First-principles data

Task: estimate the DFT (PBE) result for half-Heusler MgPdSb (space group F$\bar{4}$3m).
Answer: total spin moment 0.00 μB/formula unit